Calculated properties

* BeCu2SiTe4 (I-42m): r2SCAN+rVV10 electron effective mass 0.25 m_e
* K2Mg2CuAgSe4 (P-1): MGGAC electron effective mass 0.64 m_e
* CsTl2InF6 (R-3m): r2SCAN electron effective mass 0.73 m_e
* ThOHF (R-3m): HSE06+D3(BJ) (remark: doubtful) electron effective mass 2.93 m_e
* Rb2HgB9Se9 (P-1): r2SCAN electron effective mass 0.77 m_e
* KInO2 (P6_3/mmc): r2SCAN electron effective mass 0.33 m_e
* RbPTeO5 (P-1): r2SCAN electron effective mass 1.90 m_e
* Rb2PmUTe4 (P2/m): r2SCAN+rVV10 electron effective mass 0.45 m_e
* Cs3MgF5 (I4/mcm): r2SCAN electron effective mass 0.49 m_e
* Ag2ZnGeS4 (I-42m): r2SCAN+rVV10, without spin-orbit coupling, over all directions electron effective mass 0.20 m_e
* Mg2CdZnO4 (R3m): r2SCAN+D4 electron effective mass 0.30 m_e
* MgY2GeN4 (I-42m): LDA electron effective mass 0.27 m_e
* LiCa2YSe4 (P2/m): r2SCAN electron effective mass 0.44 m_e
* LiLa3SiS7 (P6_3): r2SCAN electron effective mass 1.10 m_e
* Cs2CaI4 (I4/mmm): TASK electron effective mass 0.69 m_e
* SrAu2(SO4)4 (Fddd): r2SCAN electron effective mass 9.50 m_e
* Rb3K2CuAsP (R-3m), R-3m chemical order, 100% hetero-pairs: LDA electron effective mass 0.18 m_e
* MgCuCl3 (R-3): r2SCAN (remark: doubtful: it relaxed to a cell whose proportions differ from the given one's by over 8%) electron effective mass 0.45 m_e
* C14H4Br6N4 (P-1): HSE06+D3(BJ) (remark: doubtful) electron effective mass 5.18 m_e
* KUBS4 (P21/m): r2SCAN electron effective mass 4.20 m_e
* ZrTi2Pt2NiGe3 (P1), P1 chemical order, 56% hetero-pairs: r2SCAN (remark: doubtful) electron effective mass 1.33 m_e
* Cs2Hg2I4Br2·H2O (Pc): r2SCAN+rVV10 electron effective mass 0.35 m_e
* 3R-MoTe2 (R3m): r2SCAN+rVV10 electron effective mass 0.64 m_e
* CsCuBr2Cl (I4/mmm): r2SCAN+rVV10 electron effective mass 0.23 m_e
* BaCaPb2Cl8 (Pmmm): r2SCAN+rVV10 electron effective mass 0.45 m_e
* RbAu(SO4)2 (C2/m): r2SCAN electron effective mass 2.20 m_e
* C16H10BrFO (P-1): r2SCAN+rVV10 electron effective mass 18.00 m_e
* Sc3AsS2Se4 (Cm): r2SCAN+D3(BJ) electron effective mass 0.77 m_e
* MnTiVSe2S2 (Cm): r2SCAN electron effective mass 1.70 m_e
* Mg5PaN5 (C2/m): r2SCAN electron effective mass 0.26 m_e
* Mg2Cd6S7Se (P3m1): TASK electron effective mass 0.25 m_e
* C16H11ClO (P1): r2SCAN+D3(BJ) (remark: doubtful) electron effective mass 5.81 m_e